Calculated properties

Compound  Space group  System  Functional  Remark  Result  observed
Pb₂H₃Br  P3̄m1  -  LDA  -  DOS within ~0.2 eV of EF 0.070 states/eV per atom  -
InRh₂Mg  Fm3̄m  -  HSE12  -  DOS within ~0.2 eV of EF 0.226 states/eV per atom; average Fermi velocity 10.69 10⁵ m/s  -
MgLaAgGa2  I-4m2  on the lattice of MgLaAgSi2  PBEsol  -  DOS within ~0.2 eV of EF 0.466 states/eV per atom  -
TiMg  P4/nmm  (101)-oriented surface, d_slab = 8.2 Å  r2SCAN  -  DOS within ~0.2 eV of EF 0.873 states/eV per atom  -
RhSc₂GeSi  C2/m  (010)-oriented surface, d_slab = 8.0 Å  PBEsol  -  DOS within ~0.2 eV of EF 0.884 states/eV per atom  -
Al₃PtCo₂  -  film, in (110) orientation,, approximately 8 Å thick, indexed in the unit cell of the ordered structure  r2SCAN  -  DOS within ~0.2 eV of EF 0.402 states/eV per atom; electron spin polarization in an energy window around EF -29.14 %; largest local spin magnetic moment μ_spin 1.214 Bohr magnetons  -
HfTaCN  R3m  -  HISS  -  DOS within ~0.2 eV of EF 0.232 states/eV per atom; average Fermi velocity 9.256 10⁵ m/s  -
P₄Te₃  R3̄m  -  LDA  -  DOS within ~0.2 eV of EF 0.154 states/eV per atom  -
PdNb  C2/m  (100)-oriented surface, d_slab = 4.5 Å  MS1  doubtful  DOS within ~0.2 eV of EF 0.781 states/eV per atom  -
Sr2Ni3O5  Immm  -  r2SCAN  -  DOS within ~0.2 eV of EF 0.112 states/eV per atom; electron spin polarization in an energy window around EF 78.03 %; largest local spin magnetic moment μ_spin 1.563 Bohr magnetons  -
L12 CrPt3  Pm-3m  +2.25% biaxial strain in the (110) plane, other dimensions held  r2SCAN  -  DOS within ~0.2 eV of EF 1.335 states/eV per atom; average Fermi velocity 3.001 10⁵ m/s; electron spin polarization in an energy window around EF 49.06 %; largest local spin magnetic moment μ_spin 3.286 Bohr magnetons; ⟨σ∥⟩ (tension positive) 10.54 GPa  unstrained CrPt3 (Pm-3m): ordered moment 2.22 μB (for Cr, 300 K, ordered alloy)
Sn₄CuPd₂Co  P3m1  -  PBEsol  -  DOS within ~0.2 eV of EF 0.561 states/eV per atom  -
V₃N  P6₃22  -  HSEsol  -  DOS within ~0.2 eV of EF 0.655 states/eV per atom  -
Sn₂MgSb₂  R3̄m  -  LDA (VWN)  -  DOS within ~0.2 eV of EF 0.283 states/eV per atom  -
Sr2CuIrIn4  Amm2  -  PBEsol  -  DOS within ~0.2 eV of EF 0.472 states/eV per atom; G_VRH 29.18 GPa; Young's modulus (Voigt–Reuss–Hill average) 74.55 GPa; Poisson's ratio (Voigt–Reuss–Hill average) 0.277; longitudinal wave velocity of the polycrystalline aggregate 3.465 km s⁻¹; S-wave velocity of the polycrystalline material 1.923 km s⁻¹  -
Cu  Fm-3m  +2% uniaxial strain along [110]  r2SCAN+D3(BJ)  -  DOS within ~0.2 eV of EF 0.282 states/eV per atom; average Fermi velocity 11.45 10⁵ m/s; intraband plasma frequency ωp (isotropic average) 9.318 eV; direction-averaged resistivity scaling figure of merit (ρ0λ) 6.507 10⁻¹⁶ Ω m²; strain energy per atom 2.102 meV per atom; tension-positive uniaxial stress 2.890 GPa  unstrained Cu (Fm-3m): plasma energy 9 eV (approximate, Drude plasma energy)
CoPt4  I4/mmm  +1.6% biaxial strain in the (001) plane  vdW-DF-cx  -  DOS within ~0.2 eV of EF 1.451 states/eV per atom; electron spin polarization in an energy window around EF -9.00 %; largest local spin magnetic moment μ_spin 1.853 Bohr magnetons  -
PbCo₄U  F4̄3m  -  HISS  -  DOS within ~0.2 eV of EF 0.478 states/eV per atom  -
Nb2AuC  R-3m  -  LDA  -  DOS within ~0.2 eV of EF 0.481 states/eV per atom; average Fermi velocity 4.910 10⁵ m/s  -
bcc W  -  uniaxial [110] strain of -1.5%  HSEsol  -  DOS within ~0.2 eV of EF 0.291 states/eV per atom; average Fermi velocity 10.16 10⁵ m/s  -
Co₃Ir₃W₂  P6̄m2  under biaxial strain of -1.5% in the (112̄0) plane  PBEsol  -  DOS within ~0.2 eV of EF 0.680 states/eV per atom; electron spin polarization in an energy window around EF 5.26 %; largest local spin magnetic moment μ_spin 0.483 Bohr magnetons; strain energy per atom 12.47 meV per atom; ⟨σ∥⟩ (tension positive) -10.20 GPa  -
TaReS3Te  P3m1  -  LDA  -  DOS within ~0.2 eV of EF 0.594 states/eV per atom  -
Zn₃Ni₂W  P4/mmm  -  r2SCAN-L  -  DOS within ~0.2 eV of EF 0.436 states/eV per atom  -
CuAu₂Pd₅  I4/mmm  uniaxial [100] strain of +2.25%  PBEsol  -  DOS within ~0.2 eV of EF 1.098 states/eV per atom; strain energy per atom 3.192 meV per atom; tension-positive uniaxial stress 2.948 GPa  -